First-principles data

At the PET-MAD-S 1.6 (machine-learned potential) level, LiVF6 [C2/m] shows an enthalpy of formation of -3.06 eV per atom.

At the r2SCAN+rVV10 level, K4Hf2(O2)F10 [Pnnm] shows an enthalpy of formation of -3.43 eV per atom.

According to r²SCAN, MoIr8 [I4/mmm] (remark: doubtful: it includes the strain energy of another functional's geometry) has an enthalpy of formation of -0.15 eV per atom.

According to PET-OMAD-S (machine-learned potential), YLuOs4Si4 [Cmmm] has an enthalpy of formation of -0.69 eV per atom.

At the r²SCAN level, PbZr3O4F6 [Fm-3m] shows an enthalpy of formation of -3.65 eV per atom.

According to r2SCAN+U, Ba2CuAmO6 [I4/m] has an enthalpy of formation of -2.44 eV per atom.

According to r²SCAN, SnTe3 [R-3m] has an enthalpy of formation of 0.00 eV per atom.

According to r²SCAN, a two-dimensional (2D) nanosheet of HfMoSn2Se8 [C2/m] (number of layers: 1) (remark: not the ground state; doubtful: it includes the strain energy of another functional's geometry) has an enthalpy of formation of -0.65 eV per atom.

At the MACE-MPA-0 (machine-learned potential) level, CsRbAuBr4 [Pmmm] shows an enthalpy of formation of -1.26 eV per atom.

At the HSE06+D3(BJ) level, PoSbBr [P3m1] shows an enthalpy of formation of -0.43 eV per atom.

At the r2SCAN+U+rVV10 level, MgCrSnCl6 [Cc] shows an enthalpy of formation of -1.51 eV per atom.

According to r2SCAN+rVV10, CsKSiSeS2 [C2/m] has an enthalpy of formation of -1.28 eV per atom.

At the r²SCAN level, Zr2CoPdCu2In2 [P-4m2] shows an enthalpy of formation of -0.40 eV per atom.

According to r²SCAN, Ba3Zn2In2 [C2/m] has an enthalpy of formation of -0.37 eV per atom.

According to PBEsol, hexagonal InGaO3 [P6_3/mmc] has an enthalpy of formation of -1.79 eV per atom.

According to SCAN, Y3IrNi2Al3 [P-62m] (remark: doubtful: it includes the strain energy of another functional's geometry) has an enthalpy of formation of -0.78 eV per atom.